Ba3CaO8Si2 [P-3m1] / AFQMC on the volume (with the RPA's size correction) / B0 (AFQMC): 92 GPa / V_AFQMC: 15.17 Å3/atom / volume correction ΔV/V from AFQMC: -0.6 %